Calculated properties

At the r2SCAN meta-GGA level, Rh$_5$AgSn$_2$ (#55) shows a density ρ of 11.48 g/cm^3, a ΔE vs. competing phases of 106 meV atom⁻¹, an E$_{coh}$ of 4.75 eV/atom and a DOS at the Fermi level of 0.72 per eV per atom.

According to r2SCAN meta-GGA, Mg$_8$RuIn$_2$ (#71) has a ruthenium 4d density of states at the Fermi energy per eV per ruthenium atom of 0.87, an indium 5s density of states at the Fermi energy per eV per indium atom of 0.042 and an indium 5p density of states at the Fermi energy per eV per indium atom of 0.87.